- Cd2Zn2Te3Se (R3m): PBE+D3(BJ) (remark: doubtful: it includes the strain energy of another functional's geometry) enthalpy of formation -0.3 eV atom⁻¹
- NaZnSb (P4/nmm): DFT (r2SCAN) enthalpy of formation -0.4 eV atom⁻¹
- CdTl2Cl4 (I4/mmm): DFT-PBEsol enthalpy of formation -1.0 eV atom⁻¹
- PbGeSe2 (R-3m): r²SCAN+rVV10 enthalpy of formation -0.4 eV atom⁻¹